Calculated properties

MnAuZn (P-62m, #189) was studied in r2SCAN, where its energy above hull (E_hull) equals 22 meV atom⁻¹, its cohesive energy Ec equals 2.96 eV/atom, its DOS at EF equals 0.40 per eV per atom, its band-structure Sommerfeld coefficient γ_band equals 2.85 mJ/(mol K²), its D_calc equals 11.04 g/cm3 and its DFT+SOC formation energy equals -0.271 eV/atom.

Y12Co5Sb (Immm, #71) was studied in r2SCAN, where its energy above hull (E_hull) equals 0.0 meV atom⁻¹, its cohesive energy Ec equals 4.44 eV/atom, its DOS at EF equals 0.54 per eV per atom, its band-structure Sommerfeld coefficient γ_band equals 22.7 mJ/(mol K²), its D_calc equals 5.50 g/cm3 and its DFT+SOC formation energy equals -0.235 eV/atom.

Within r2SCAN+rVV10, BaCoGa (P4/nmm) is found to have an energy above hull (E_hull) of 197 meV atom⁻¹, a cohesive energy Ec of 3.55 eV/atom, a DOS at EF of 0.58 per eV per atom, a band-structure Sommerfeld coefficient γ_band of 4.08 mJ/(mol K²) and a D_calc of 5.14 g/cm3.

Within r2SCAN, Er2Zn17 (R-3m, #166) is found to have an energy above hull (E_hull) of 0.0 meV atom⁻¹, a DOS at EF of 0.21 per eV per atom, a band-structure Sommerfeld coefficient γ_band of 9.3 mJ/(mol K²) and a D_calc of 8.27 g/cm3.

Within r2SCAN, Cr2Ni6Rh (Fmmm, #69) is found to have an energy above hull (E_hull) of 57 meV atom⁻¹, a cohesive energy Ec of 4.46 eV/atom, a DOS at EF of 1.04 per eV per atom, a band-structure Sommerfeld coefficient γ_band of 22.05 mJ/(mol K²) and a D_calc of 9.04 g/cm3.

Within r2SCAN, Fe2Pd5 (C2/c, #15) is found to have an energy above hull (E_hull) of 31 meV atom⁻¹, a cohesive energy Ec of 4.39 eV/atom, a DOS at EF of 0.62 per eV per atom, a band-structure Sommerfeld coefficient γ_band of 10.22 mJ/(mol K²) and a D_calc of 10.61 g/cm3.

Within r2SCAN+rVV10, Rb2AgEuCl6 (Fm-3m, #225) is found to have an energy above hull (E_hull) of 33 meV atom⁻¹, a cohesive energy Ec of 3.53 eV/atom, a DOS at EF of 0.36 per eV per atom, a band-structure Sommerfeld coefficient γ_band of 8.5 mJ/(mol K²) and a D_calc of 3.57 g/cm3.

SrLaPt2P2 (P63/mmc, #194) was studied in r2SCAN, where its energy above hull (E_hull) equals 0.0 meV atom⁻¹, its cohesive energy Ec equals 5.39 eV/atom, its DOS at EF equals 0.21 per eV per atom, its band-structure Sommerfeld coefficient γ_band equals 3.00 mJ/(mol K²), its D_calc equals 8.69 g/cm3 and its DFT+SOC formation energy equals -1.398 eV/atom.

Within r2SCAN, CrIr (Pnma, #62) is found to have an energy above hull (E_hull) of 80 meV atom⁻¹, a cohesive energy Ec of 5.47 eV/atom, a DOS at EF of 0.84 per eV per atom, a band-structure Sommerfeld coefficient γ_band of 3.98 mJ/(mol K²), a D_calc of 14.96 g/cm3 and a DFT+SOC formation energy of -0.172 eV/atom.

ordered ScHf0.5Ti0.5P2 (P2/m, #10) was studied in r2SCAN, where its energy above hull (E_hull) equals 44 meV atom⁻¹, its cohesive energy Ec equals 5.59 eV/atom, its DOS at EF equals 0.47 per eV per atom, its band-structure Sommerfeld coefficient γ_band equals 4.40 mJ/(mol K²), its D_calc equals 5.18 g/cm3 and its DFT+SOC formation energy equals -1.508 eV/atom.

Within r2SCAN, Hf2FeSi2 (P4/mbm, #127) is found to have an energy above hull (E_hull) of 49 meV atom⁻¹, a cohesive energy Ec of 6.05 eV/atom, a DOS at EF of 0.33 per eV per atom, a band-structure Sommerfeld coefficient γ_band of 3.90 mJ/(mol K²), a D_calc of 9.83 g/cm3 and a DFT+SOC formation energy of -0.706 eV/atom.

CsRb3Np2Te6 (C2/m) was studied in r2SCAN+rVV10, where its energy above hull (E_hull) equals 93 meV atom⁻¹, its cohesive energy Ec equals 3.56 eV/atom, its DOS at EF equals 0.19 per eV per atom, its band-structure Sommerfeld coefficient γ_band equals 5.5 mJ/(mol K²), its D_calc equals 5.43 g/cm3 and its DFT+SOC formation energy equals -1.204 eV/atom.

Within r2SCAN, Sc3GaS2 (Immm, #71) is found to have an energy above hull (E_hull) of 38 meV atom⁻¹, a cohesive energy Ec of 5.09 eV/atom, a DOS at EF of 0.19 per eV per atom, a band-structure Sommerfeld coefficient γ_band of 2.76 mJ/(mol K²) and a D_calc of 3.97 g/cm3.

La5Sb (Cmmm, #65) was studied in r2SCAN, where its energy above hull (E_hull) equals 112 meV atom⁻¹, its cohesive energy Ec equals 4.13 eV/atom, its DOS at EF equals 1.14 per eV per atom, its band-structure Sommerfeld coefficient γ_band equals 16.14 mJ/(mol K²), its D_calc equals 6.69 g/cm3 and its DFT+SOC formation energy equals -0.428 eV/atom.

Ag7Zn2Ga2 (Imm2, #44) was studied in r2SCAN, where its energy above hull (E_hull) equals 52 meV atom⁻¹, its cohesive energy Ec equals 2.59 eV/atom, its DOS at EF equals 0.25 per eV per atom, its band-structure Sommerfeld coefficient γ_band equals 6.6 mJ/(mol K²) and its D_calc equals 9.28 g/cm3.

Ba2MgFeO6 (Fm-3m, #225) was studied in r2SCAN+U, where its energy above hull (E_hull) equals 100 meV atom⁻¹, its DOS at EF equals 0.45 per eV per atom, its band-structure Sommerfeld coefficient γ_band equals 10.6 mJ/(mol K²) and its D_calc equals 5.90 g/cm3.